DFT results

When ZrO2 with a Ba3Sr metal gate is calculated with r2SCAN with HSE06 band edges (remark: a learned potential made the glass; doubtful), the Schottky barrier to the valence band is 4.341 eV.
When glassy Al0.34Ge0.31Si0.3Sr0.05O1.78 is calculated with r2SCAN meta-GGA (remark: a learned potential made the glass), the static relative permittivity is 6.349.
We ran r2SCAN meta-GGA on InIrO4 (space group P2/c) and found that its maximum spin moment within an atomic sphere is 0.70 μB.
When PtRh9V2 (space group P4/mmm) is calculated with r2SCAN meta-GGA, the absorption cross section per particle volume (C_abs/V) for a small sphere immersed in water, 400 to 700 nm is 6.2 μm²/μm³ and the absorption cross section per particle volume (C_abs/V) for a small sphere immersed in water, 700 to 1350 nm is 1.8 μm²/μm³.